{"compound": "Ca₂ZnO₃", "space_group": "#36", "method": "DFT-r2SCAN", "unit cell volume [Å³]": 351.8, "number of formula units Z": 4}
{"compound": "Al2At3", "space_group": "I41/amd", "method": "DFT (LDA)", "unit-cell volume (Z = 4) [Å³]": 701.5}
{"compound": "TlRhPaS₃", "space_group": "#63", "method": "DFT-r2SCAN", "volume of the unit cell [Å³]": 556.1, "number of formula units Z": 4}
{"compound": "platinum ditelluride", "space_group": "#205", "method": "rev-vdW-DF2", "unit cell volume (12 atoms) [Å³]": 295.4}
{"compound": "Ba₂TiOF₆", "space_group": "#9", "method": "DFT-r2SCAN", "cell volume V (Z = 4) [Å³]": 614.8, "volume per atom [Å³]": 15.37}
{"compound": "YVO3", "space_group": "Pnma", "method": "r²SCAN+U+rVV10", "unit-cell volume (20 atoms) [Å³]": 224.0}
{"compound": "Sr₂RhZn", "space_group": "#160", "method": "DFT-r2SCAN", "cell volume V (hexagonal axes) [Å³]": 390.1, "number of atoms in the cell": 12}
{"compound": "RbAgSnCl6", "space_group": "P312", "method": "PET-OMat-S (machine-learned potential)", "volume of the conventional unit cell [Å³]": 301.0, "number of formula units Z": 1}
{"compound": "WO2", "space_group": "R3m", "method": "rev-vdW-DF2", "unit cell volume (hexagonal axes, 9 atoms) [Å³]": 102.1}
{"compound": "3R-MoSSe", "space_group": "#160", "method": "DFT (LDA)", "volume of the conventional unit cell (hexagonal axes) [Å³]": 162.0, "number of atoms in the cell": 9}
{"compound": "V4AuAlB2", "space_group": "P-6m2", "method": "DFT-PBEsol", "volume of the conventional unit cell (Z = 1) [Å³]": 99.47}
{"compound": "C14 Laves phase YbCd₂", "method": "DFT-r2SCAN", "unit cell volume [Å³]": 290.1, "number of atoms in the cell": 12, "volume per atom [Å³]": 24.17}
{"compound": "Pb₂Zn₃S₄Se", "space_group": "#44", "method": "DFT-PBE", "volume of the conventional unit cell (Z = 2) [Å³]": 534.2}
{"compound": "RhIr2", "space_group": "P63/mmc", "method": "DFT-r2SCAN", "unit cell volume [Å³]": 84.30, "number of formula units Z": 2}
{"compound": "gamma-lead(II) orthovanadate", "method": "r²SCAN+rVV10", "conventional cell volume (hexagonal axes, 39 atoms) [Å³]": 557.3, "volume per atom [Å³]": 14.29}
{"compound": "BeCAs₂", "space_group": "#122", "method": "BEEF-vdW", "unit-cell volume (Z = 8) [Å³]": 504.5}
{"compound": "trisodium arsenide", "space_group": "#194", "method": "DFT (LDA)", "volume of the unit cell (Z = 2) [Å³]": 187.4, "volume per atom [Å³]": 23.42}
{"compound": "Rb₂AgNbO₄", "space_group": "#121", "method": "DFT-PBEsol", "unit cell volume (Z = 2) [Å³]": 319.8}
{"compound": "Mg2AlNO2", "space_group": "Cmc21", "method": "SevenNet-l3i5 (machine-learned potential)", "unit-cell volume (24 atoms) [Å³]": 283.0}
{"compound": "MgZn2SeTe2", "space_group": "Imm2", "method": "DFT-PBEsol", "conventional cell volume (Z = 2) [Å³]": 330.0, "volume per atom [Å³]": 27.50}
{"compound": "Zr2AgSi", "space_group": "P4/mmm", "method": "HISS", "volume of the unit cell (4 atoms) [Å³]": 73.81}
{"compound": "In₄N₃P", "space_group": "#8", "method": "DFT (LDA)", "cell volume [Å³]": 278.2, "number of atoms in the cell": 16, "volume per atom [Å³]": 17.39}
{"compound": "La₂AuCuGe₂", "space_group": "#187", "method": "DFT-PBEsol", "volume of the unit cell (6 atoms) [Å³]": 133.7, "volume per atom [Å³]": 22.28}
{"compound": "Sb2SiO5", "space_group": "Cmc21", "method": "DFT-HSE06", "unit cell volume [Å³]": 445.1, "number of formula units Z": 4}
{"compound": "GdPdSbO₆", "space_group": "#149", "method": "DFT-r2SCAN", "unit cell volume [Å³]": 116.3, "number of atoms in the cell": 9}
{"compound": "Zr₄MnBi", "space_group": "#62", "method": "DFT-r2SCAN", "cell volume (24 atoms) [Å³]": 529.7, "volume per atom [Å³]": 22.07}
{"compound": "CaZrN₂", "space_group": "#141", "method": "PET-MAD-S 1.6 (machine-learned potential)", "unit-cell volume (Z = 4) [Å³]": 210.7}
{"compound": "VFeIrBe", "space_group": "#216", "method": "DFT-r2SCAN", "unit cell volume [Å³]": 181.6, "number of atoms in the cell": 16}
{"compound": "antimony sulphoiodide", "space_group": "#19", "method": "DFT-r2SCAN", "unit cell volume (Z = 4) [Å³]": 457.1}
{"compound": "CaNF", "space_group": "P4/nmm", "method": "DFT-r2SCAN", "unit cell volume [Å³]": 154.1, "number of atoms in the cell": 12}
{"compound": "Ti₄GaC₃ MAX phase", "method": "DFT-PBEsol", "unit cell volume (Z = 2) [Å³]": 186.5, "volume per atom [Å³]": 11.66}
{"compound": "orthorhombic silicon(IV) sulfide", "method": "DFT (LDA)", "remark": "doubtful: it relaxed to a cell whose proportions differ from the given one's by over 8%", "unit cell volume (12 atoms) [Å³]": 270.4}